Calculations on amorphous Mo47N33W20 with r2SCAN (remark: a learned potential made the glass; this method failed its lab check) yield a total thermal conductivity at 300 K of 4.60 W/(m K), an electronic thermal conductivity at 300 K of 4.01 W/(m K) and a vibrational thermal conductivity at 300 K of 0.59 W/(m K).